SevenNet-0 (machine-learned potential) gives ordered Ti0.75Zr0.25N (space group P-6m2, hexagonal) an atomic volume of 10.3 A^3/atom.
DFT (PBEsol) predicts that Al2BN3 (space group P3m1, trigonal) has an atomic volume of 9.0 A^3/atom.
DFT (r2SCAN) gives TaMoN2 (space group P-6m2, hexagonal) an atomic volume of 10.4 A^3/atom.
r2SCAN+U gives Ca3Fe3O8 (space group Cm, monoclinic) an atomic volume of 11.7 A^3/atom.
r2SCAN+rVV10 predicts that Na3BiS4 (space group P-421c) has an atomic volume of 23.2 A^3/atom.
DFT (r2SCAN) predicts that CsZrVF7 (space group Cmcm, orthorhombic) has an atomic volume of 15.7 A^3/atom.
DFT (r2SCAN) gives Na4GeO3(O2) (space group P-1, triclinic) an atomic volume of 13.6 A^3/atom.
DFT (PBE) gives CsH3IF3 (space group R3, rhombohedral) an atomic volume of 26.2 A^3/atom.